We ran r²SCAN+rVV10 on La8SnSb5 in I-4 and found that its electrons per atom (filled shells, La 5d) is 2.2, its band centre from the Fermi level (filled shells, La 5d) is -2.03 eV, its electrons per atom (filled shells, La 4f) is 0.1, its band centre from the Fermi level (filled shells, La 4f) is -1.67 eV, its electrons per atom (filled shells, Sn 5s) is 1.3 and its band centre from the Fermi level (filled shells, Sn 5s) is -7.03 eV.

When Ca2IrZnN in #123 is calculated with r²SCAN, the formation energy is -0.6 eV/atom.

When a (112) slab of BaMnAsF in #129 (top layer BaAs, then Mn2F2) is calculated with r²SCAN, the outer atoms move out from slab middle (Ba) is -0.15 Å and the outer atoms move out from slab middle (As) is -0.11 Å.

When SrAg2GaAl in P4/nmm is calculated with r²SCAN, the electrons per atom (filled shells, Ag 4d) is 9.8, the band centre from the Fermi level (filled shells, Ag 4d) is -5.37 eV, the electrons per atom (filled shells, Ga 4s) is 1.4, the band centre from the Fermi level (filled shells, Ga 4s) is -5.96 eV, the electrons per atom (filled shells, Ga 4p) is 2.4 and the band centre from the Fermi level (filled shells, Ga 4p) is -2.45 eV.

When free carriers (electrons) in KScF4 in #12 is calculated with r²SCAN + SOC, the Seebeck coefficient at 600 K (doping 1e+18 per cm³) is -704 μV/K, the Seebeck coefficient at 600 K (doping 1e+19 per cm³) is -505 μV/K, the Seebeck coefficient at 600 K (doping 1e+20 per cm³) is -305 μV/K and the Seebeck coefficient at 600 K (doping 1e+21 per cm³) is -98 μV/K.

We ran HSE on Na2MgGeO4 in #7 and found that its computed band gap is 5.2 eV.

When double perovskite Sr2LuBiO6 is calculated with r²SCAN, the bulk over shear modulus is 1.85, the longitudinal sound speed is 5.57 km/s, the transverse sound speed is 3.12 km/s, the mean sound speed is 3.48 km/s, the Debye temperature is 424 K and the minimum lattice thermal conductivity is 1.1 W/(m K).

When Pr on Ca's site in CaMgSe2 in R-3m (in the growth that favours it most) is calculated with r²SCAN with HSE06 band edges (remark: further charges may be stable), the formation energy with Fermi level in mid gap is -0.27 eV.

We ran r²SCAN on V2Mo in #69 and found that its states at the Fermi level is 1.04 per eV per atom.

We ran r²SCAN+rVV10 with HSE06 band edges on Sn on the Bi site in CaAgBi in #186 (optimal growth conditions for forming the defect) (remark: Its formation energy is below zero at every Fermi level, so either the crystal takes up this defect in bulk, or a competing phase that would limit it isn't listed) and found that its formation energy with Fermi level at valence band top (charge 0) is -0.24 eV and its formation energy with Fermi level at valence band top (charge -1) is -0.24 eV.

We ran r²SCAN + SOC on C12H13F3N2O5 in #1 and found that its valence spin splitting is 0.00 meV and its conduction spin splitting is 0.00 meV.

When Fm-3m NdSb(100) on a P6_3/m LaBr3(11-20) substrate is calculated with r²SCAN+rVV10 (remark: this method failed a lab check: work of separation), the work of separation is 0.39 J/m².

We ran r²SCAN+rVV10 on KAcTeSe in #160 and found that its nearest neighbours (Ac–Se) is 3.14 Å, its nearest neighbours (Ac–Te) is 3.32 Å and its nearest neighbours (K–Se) is 3.43 Å.

When Be4VS5 in #156 is calculated with r²SCAN+rVV10, the magnetic moment is 0.0 μB/atom.

When a (110) slab of YBO3 in #63 (top layer O, then B and Y2BO5, from the bulk band edges) is calculated with HSE, the surface ionization energy is 7.2 eV.

We ran HSE on RbGe2Cl5 in #63 and found that its computed least direct gap is 2.87 eV and its computed band gap with spin-orbit coupling is 2.84 eV.

When C5H7ClN2O3S in #14 is calculated with r²SCAN+rVV10, the energy above hull is 218 meV/atom, the cohesive energy is 4.52 eV/atom and the density is 1.72 g/cm³.

We ran HSE on BiSbTe3 in #11 and found that its computed least direct gap is 0.92 eV, its computed band gap with spin-orbit coupling is 0.31 eV and its computed least direct gap with spin-orbit coupling is 0.49 eV.

When BiS2 in #12 is calculated with r²SCAN+rVV10, the energy above hull is 48 meV/atom, the cohesive energy is 3.23 eV/atom, the density is 5.68 g/cm³ and the formation energy with spin-orbit coupling is -0.225 eV/atom.

We ran r²SCAN + SOC on electrons in Cu3AuS2 in P1 (remark: The undoped crystal's own electrons and holes change the coefficient by 10 μV/K or more up to 10¹⁸ per cm³ at 600 K and up to 10¹⁹ at 900 K, and the second set's often at heavier doping and lower temperature too. Those values hang on the gap, and on giving electrons and holes the same relaxation time. r2SCAN usually makes a gap too narrow. HSE06 gives these bands a gap of 1.12 eV) and found that its Seebeck coefficient at 300 K (doping 1e+18 per cm³) is -447 μV/K, its Seebeck coefficient at 300 K (doping 1e+19 per cm³) is -253 μV/K, its Seebeck coefficient at 300 K (doping 1e+20 per cm³) is -104 μV/K and its Seebeck coefficient at 300 K (doping 1e+21 per cm³) is -27 μV/K.

We ran r²SCAN shifted to the HSE06 gap + SOC on HfPoSe4 in #10 and found that its refractive index at 589 nm (nearly perpendicular to the bc plane) is 3.49, its refractive index at 589 nm (along b) is 4.60 and its refractive index at 589 nm (at 3° from c) is 5.08.

When Zr2FePtBi2 in #122 is calculated with r²SCAN, the mean on site force constant (Zr) is 165 N/m, the mean on site force constant (Fe) is 156 N/m, the mean on site force constant (Pt) is 171 N/m and the mean on site force constant (Bi) is 174 N/m.

We ran r²SCAN on Ca5AuIn4 in P4/mmm and found that its volume is 27 Å³/atom.

We ran r²SCAN+rVV10 on P6_3/mmc MgMoN2(10-12) on an I-4 ZnAl2Te4(100) substrate and found that its work of separation is 1.07 J/m², its shortest distance across is 1.84 Å and its interface dipole is -0.925 eV.

We ran TASK on PbMg2Cl6 in #162 and found that its electron effective mass is 0.93 m_e.

We ran r²SCAN on LaCo5Si3 in Cmcm and found that its elastic constant (C11) is 229 GPa, its elastic constant (C12) is 56.9 GPa, its elastic constant (C13) is 117 GPa, its elastic constant (C22) is 277 GPa, its elastic constant (C23) is 114 GPa and its elastic constant (C33) is 231 GPa.

We ran r²SCAN+U on NiTeO4 in P21/c and found that its distance to the next valence band of its spin is 0.00 eV.

We ran r²SCAN on MgAgAu14 in #123 and found that its colour CIELAB (L*) is 86, its colour CIELAB (a*) is 14, its colour CIELAB (b*) is 26 and its colour CIELAB (C*) is 29.

When Zr3Ni2Ga4 in C2/m is calculated with r²SCAN, the formation energy is -0.6 eV/atom.

When P6_3/mmc V2AlC(0001) on F-43m BP(110) is calculated with r²SCAN+rVV10 with HSE06 band edges (remark: this method failed a lab check: a barrier's change between two metals on one substrate), the electron barrier is 1.19 eV and the hole barrier is 0.765 eV.

We ran r²SCAN on Ac3Pt4Si2 in #12 and found that its states at Fermi level with spin-orbit coupling is 0.51 per eV per atom.

When Fe4S2TeSe in #99 is calculated with optB88-vdW (remark: doubtful: it includes the strain energy of another functional's geometry), the energy of mixing from Fe2SSe and Fe2STe in the P4mm structure is 0.874 meV/atom.